| formula | symmetry | case | method | Sommerfeld coefficient [mJ/(mol K²)] |
|---|---|---|---|---|
| HfMo5 | Cmmm | - | PBEsol+DMFT | 6.780 |
| V4AuC2S (11-20) | #187 | 4.5 Å thick film | PBEsol+DMFT | 13.552 |
| HfTi2Au9 | P-3m1 | - | PBEsol+DMFT | 87.70 |
| Pt8Ni (100) | #139 | 8.2 Å thick film | PBEsol+DMFT | 51.399 |
| Zr6RuSe2 | #189 | - | PBEsol+DMFT | 15.552 |
| NiCuAl | #44 | - | PBEsol+DMFT | 4.260 |
| Hf4VS6Se4 | P3m1 | - | PBEsol+DMFT | 66.27 |
| Ni5SiSe2 | #139 | two-dimensional structure, layer count 2 | PBEsol+DMFT | 11.520 |
| Co2AuSn | P4/mmm | +2% biaxial strain in the (100) plane | PBEsol+DMFT | 41.08 |
| Nb2GaC MAX phase | P63/mmc | - | PBEsol+DMFT | 4.536 |
| La2Ni2SiAs | P-6m2 | - | PBEsol+DMFT | 8.670 |
| Pt4TiSSe9 | #156 | - | PBEsol+DMFT | 7.42 |